crystal, symmetry, case, method, remark, computed band gap [eV], measured
Sm6RuO12 (samarium ruthenium oxide), #148, -, DFT-r2SCAN, 4f levels left out, 0.1, -
Cs2GeSb2, #15, -, DFT-HSE06, -, 1.1, -
Yb2Co3O8, C2, -, DFT-HSE06, -, 2.5, -
Am2VO4 (americium vanadium oxide), #139, -, r²SCAN+U, -, 0.0, -
Li2AgRhBr6 (lithium silver rhodium bromide), #146, -, DFT-HSE06, -, 2.5, -
AlBN2, #115, 2.5 GPa, DFT (LDA), -, 3.0, -
C4H16B2N2, #2, -, DFT-HSE06, -, 6.9, -
ReZrSeTe3, #156, -, DFT-HSE06, -, 0.0, -
SbPSe3, Pnma, -, DFT-HSE06, -, 0.7, -
Cr3Ge, Pm-3n, -2% biaxial strain in the (001) plane, DFT-HSE06, -, 0.0, "unstrained Cr3Ge (A15, Pm-3n): band gap 0 eV (a metal, no gap)"
Rb9In4As7 (rubidium indium arsenide), #2, -, r²SCAN+rVV10, -, 0.6, -
V3Ta2NbC6 (vanadium tantalum niobium carbide), #99, -, OFR2, -, 0.0, -
YAgSe2, P-421m, -, DFT-HSE06, -, 1.8, -
SrPb intermetallic, #63, -, DFT-r2SCAN, -, 0.0, -
Cd3SeS2, Cmc21, -, DFT-HSE06, -, 2.0, -
WSi4As2P4, #187, -, DFT-HSE06, -, 0.7, -